With r2SCAN+U and HSE06, we obtain for B2MgMnO5 (P-1) a static relative permittivity of 8.2.
With r²SCAN, we obtain for InO6SbZn2 (R3) a static relative permittivity of 15.6.
Calculations on OS2Tm2 (P21/c) with r²SCAN yield a static relative permittivity of 16.4.
Calculations on Cu2GeO8Ti2 (C2/m) with r2SCAN+U, with HSE06's ε∞ yield a static relative permittivity of 19.3.
With r2SCAN and HSE06, we obtain for Na4PuO4(OH)3·2H2O (P-1) a static relative permittivity of 5.4.
Calculations on kesterite Ag2GeS4Zn with HSE yield a static relative permittivity of 8.6.
Measurements on NiNb2O6 (Pbcn) find a static permittivity of 21 (ceramic, at 6.5 GHz). Calculations on NiNb2O6 (Pbcn) with PBEsol+U yield a static relative permittivity of 23.9.
Calculations on CsF5Pb2 (I4/mmm) (-0.8% uniaxial strain along [100]) with r²SCAN yield a static relative permittivity of 18.5.
Calculations on InSTeY (R3m) with r2SCAN and r2SCAN+rVV10 yield a static relative permittivity of 21.7.
Calculations on CaCdF4 (I41/amd) with r²SCAN yield a static relative permittivity of 7.6.
Calculations on In2Lu2N7Sc3 (R3m) with r²SCAN yield a static relative permittivity of 44.0.
Calculations on CdSSe2Zn2 (Cm) (+3% uniaxial strain along [100]) with GGA-PBEsol (remark: doubtful) yield a static relative permittivity of 10.7.
In the lab, MoO3 (Pnma) shows a static permittivity of 35 (298 K). With r²SCAN, we obtain for MoO3 (P-1) a static relative permittivity of 27.5.
With r²SCAN, we obtain for F6LuRh (R-3) a static relative permittivity of 5.7.
With r²SCAN, we obtain for BaH2 (Pnma) a static relative permittivity of 10.5.
With GGA-PBEsol, we obtain for Ge2LuO7Sc (C2) a static relative permittivity of 12.6.